Computed values

| Compound | Space group | Functional | on-site magnetic moment m_Fe [μ_B] | on-site magnetic moment m_Al [μ_B] |
|---|---|---|---|---|
| AlFeNi14 | Amm2 | r2SCAN | 2.97 | -0.06 |